GGA-PBEsol gives PbTa2O6 [C2/m, no. 12] a unit cell volume (18 atoms) of 265.5 Å³. GGA-PBEsol predicts that chalcopyrite AgAlSe2 has a unit cell volume of 385.2 Å³, a number of atoms in the cell of 16 and a volume per atom of 24.08 Å³. r2SCAN+rVV10 gives hexagonal TaB2 a unit cell volume of 27.35 Å³ and a number of formula units Z of 1. SevenNet-l3i5 (machine-learned potential) predicts that Pd5Au4Bi [P4/mmm, no. 123] has a unit cell volume of 178.7 Å³ and a number of formula units Z of 1. rSCAN predicts that GeSi3 [Pmm2, no. 25] has a unit cell volume of 165.9 Å³ and a number of formula units Z of 2. DFT-LDA predicts that AlOCl [Pmmn, no. 59] has a unit cell volume of 85.03 Å³ and a number of atoms in the cell of 6. LAK gives Cs4Au2SbP [Amm2, no. 38] a unit cell volume (16 atoms) of 651.9 Å³. GGA-PBEsol gives LaEu2Al6Ge6 [P-31m, no. 162] a unit cell volume of 323.5 Å³ and a number of atoms in the cell of 15.